DFT results

Task: estimate the r²SCAN result for Pd2PtB in Imm2, #44.
Answer: interband part of Im ε(ω) at a photon energy of 3 eV 11 and interband part of Im ε(ω) at a photon energy of 5 eV 6.1